At the DFT-r2SCAN level, GePtS3Se in C2/m shows a volume of the unit cell of 498.0 Å³ and a number of atoms in the cell of 24.